Simulation summary

- potassium lead sulfate (R-3m, #166), Ba_K: r²SCAN with HSE06 band edges (remark: further charges may be stable) full width at half maximum of the emission band at 300 K for hole capture at charge 0 0.73 eV
- 2H-SiC (P63mc), Ti on Si's site: HSE full width at half maximum of the emission band at 300 K for hole capture at charge -1 0.44 eV
- alpha-silicon nitride (P31c, #159), Ta_i: HSE 300 K emission peak width (FWHM) for capture of a CBM electron by the +2 charge state 0.53 eV
- CdMg2SeS2 (Cmc2_1, #36), Vac_Cd: r²SCAN+rVV10 with HSE06 band edges 300 K emission peak width (FWHM) for capture of a CBM electron by the -1 charge state 0.36 eV